Simulation summary

[r²SCAN+rVV10] KYPdCl6 (#149): electron mass (in the ab plane) = 12 m_e
[r²SCAN] TaPt3 (Pmmn), Pt 4f core level, reference: platinum, in space group 225: binding energy from the Fermi level = 71.77 eV, binding energy shift = 0.70 eV, initial state part of the shift = 0.26 eV, screening part of the shift = 0.44 eV
[r²SCAN+rVV10] CuH2C10O4F12 (#2): elastic constant (C11) = 14.1 GPa, elastic constant (C12) = 12.3 GPa, elastic constant (C13) = 7.9 GPa, elastic constant (C22) = 18.7 GPa, elastic constant (C23) = 5.1 GPa, elastic constant (C33) = 47.4 GPa
[r²SCAN+rVV10] K2YGaCl6 (#146): energy above hull = 98 meV/atom, cohesive energy = 3.86 eV/atom, density = 2.45 g/cm³
[r²SCAN] LiCa3SiS3 (#217): energy of formation = -1.82 eV/atom
[LDA] FeZnSn2O6 (#146): theoretical band gap = 0.00 eV
[r²SCAN+rVV10] GaTa4Te6Se2 (#44): electrons per atom (filled shells, Ga 4s) = 1.2, band centre from the valence band top (filled shells, Ga 4s) = -7.61 eV, electrons per atom (filled shells, Ga 4p) = 1.9, electrons per atom (filled shells, Ta 5d) = 4.0, band centre from the valence band top (filled shells, Ta 5d) = -2.52 eV, electrons per atom (filled shells, Te 5s) = 1.7
[r²SCAN+rVV10 with HSE06 band edges] SrLaSbTe (#160), Mn_La center, growth conditions giving the lowest defect formation energy (remark: further charges may be stable): formation energy with Fermi level at valence band top (charge +4) = 1.99 eV, formation energy with Fermi level at valence band top (charge +1) = 1.61 eV, formation energy with Fermi level at valence band top (charge 0) = 1.66 eV, formation energy with Fermi level at valence band top (charge -1) = 1.81 eV